## D022 TiAl3
LDA results
frequency of the lowest Γ-point optical mode (negative values denote imaginary frequencies): 202.8 cm-1

## CsPdTe2 (C2/m, #12)
r2SCAN+rVV10 results
average volume per atom: 36.3 A^3/atom

## Cr³⁺ in Cs2KGaF6 at P = 4.5 GPa
Our DFT code and PySCF (periodic CASCI) results
⁴A_2 → ²E transition energy: 1.953 eV
⁴A_2g → ⁴T_2g absorption peak: 1.938 eV
luminescence photon energy ħω_em: 1.513 eV

## HfSiC2 (R3m)
LDA results
remark: doubtful
electron band mass: 0.64 m_e

## ordered In0.5Al0.5P (P3m1, #156)
PBE results
average volume per atom: 23.5 A^3/atom

## tavorite-type LiNi(SO4)F
r2SCAN results
average volume per atom: 10.7 A^3/atom

## Si3As4O12 (R3, #146)
r2SCAN results
E_form: -2.03 eV atom⁻¹

## CsRaI3 (Cmcm, #63)
r2SCAN+rVV10 results
total magnetic moment per atom: 0.00 μB/atom

## KSc2InS4 (P2/m)
HSE06 results
calculated energy gap: 1.39 eV

## DyWO4Cl (C2/m)
r2SCAN+rVV10 results
bulk modulus B_0: 82 GPa

## zinc-blende ZnS, +3% (001) biaxial strain
optB88-vdW results
electron band mass: 0.16 m_e
measured: unstrained ZnS (cubic, F-43m): electron mass = 0.34 m_e

## NbSeS3 (P-1, #2)
r2SCAN+rVV10, averaged at 300 K results
⟨m_h*⟩: 1.22 m_e

## SrAu (Pm-3m, #221)
PBE results
E_form: -0.73 eV atom⁻¹

## LuYCl6 (Amm2, #38)
r2SCAN results
average volume per atom: 24.6 A^3/atom

## La2Ga3Ge4 (Cmce)
r2SCAN results
total magnetic moment per atom: 0.00 μB/atom

## HfCu2In (Fm-3m, #225)
PBEsol results
average volume per atom: 15.7 A^3/atom

## RbInClF (Cc, #9)
r2SCAN results
total magnetic moment per atom: 0.00 μB/atom

## RhBi2 (C2/m)
r2SCAN+rVV10 results
volumetric mass density: 10.55 g/cm³
ΔE vs. competing phases: 356 meV/atom
cohesive energy (E_coh): 3.48 eV atom⁻¹
N(E_F): 0.67 per eV per atom
measured: RhBi2 (arsenopyrite, P21/c): density = 11.86 g/cm³ (298 K)

## KLaBiScO6 (F-43m, #216)
r2SCAN results
E_form: -2.46 eV atom⁻¹

## Rb2V4O11 (P2, #3)
r2SCAN results
E_form: -2.52 eV atom⁻¹

## SrPd2 (P6_3/mmc, #194)
r2SCAN results
E_form: -0.63 eV atom⁻¹

## NaMgAs (Pnma)
r2SCAN results
electron band mass: 0.16 m_e

## LiInSiTe4 (I-4, #82)
HSE06 results
calculated smallest direct gap: 2.59 eV

## hcp Ru (P63/mmc)
EAM (force field) results
frequency of the lowest Γ-point optical mode (negative values denote imaginary frequencies): 159.5 cm-1